Bi4CoFe3O12 (P1, No. 1); r2SCAN+U; average Bader volume of Bi 17.7 Å³; average Bader volume of Co 7.8 Å³; average Bader volume of Fe 7.6 Å³; average Bader volume of O 12.3 Å³